First-principles data

HgZnGa<sub>3</sub>As<sub>3</sub>Se<sub>2</sub> (Pmn2<sub>1</sub>, no. 31) by r2SCAN+rVV10 → unit cell volume 471.4 Å³, number of atoms in the cell 20
cubic elpasolite Cs<sub>2</sub>KMnF<sub>6</sub> by rev-vdW-DF2 → unit cell volume (40 atoms) 739.6 Å³
VRuCo<sub>2</sub> (P4/mmm, no. 123) by DFT (PBEsol) → unit cell volume (Z = 1) 45.57 Å³
Li<sub>2</sub>BeGeO<sub>4</sub> (I-4, no. 82) by PBE0 → unit cell volume (16 atoms) 149.0 Å³